Computed values

At the r2SCAN+rVV10 level, Np-237 Mossbauer data on monoclinic NpCdBr6 (space group #12) shows an isomer shift against NpAl2 (Np) of -2 mm/s. At the r2SCAN+rVV10 level, Np-237 Mossbauer data on monoclinic Np2PbRb2Se6 (space group #12) shows an isomer shift against NpAl2 (Np) of -1 mm/s.